Computed values

Crystal & Theory & Volume of the unit cell (Z = 8) [Å³] & Volume per atom [Å³] \\
\hline
tetragonal Ni$_{3}$P & DFT-r2SCAN & 340.2 & 10.63 \\